First-principles data

Compound & Space group & Theory & Result \\
\hline
VSeCl & C2/m & r2SCAN+rVV10 & in-plane hole effective mass m*h,∥ 4.7 m₀; effective hole mass for density of states calculations 4.1 m₀; VB effective density of states at 300 K 2e+20 per cm³; VB1–VB2 splitting in the spin channel of the VBM 0.21 eV; E_VBM − E_VBM(opposite spin) 0.96 eV \\
C14H8N6Ni2 & C2/c & r2SCAN+rVV10 & in-plane hole effective mass m*h,∥ 40 m₀; effective hole mass for density of states calculations 13 m₀; VB effective density of states at 300 K 1.1e+21 per cm³; VB1–VB2 splitting in the spin channel of the VBM 0.00 eV; E_VBM − E_VBM(opposite spin) 0.08 eV \\
PuMgBr₄ & P2/m, monoclinic & r2SCAN+rVV10 & in-plane hole effective mass m*h,∥ 6.9 m₀; effective hole mass for density of states calculations 10 m₀; VB effective density of states at 300 K 8.5e+20 per cm³; VB1–VB2 splitting in the spin channel of the VBM 0.06 eV \\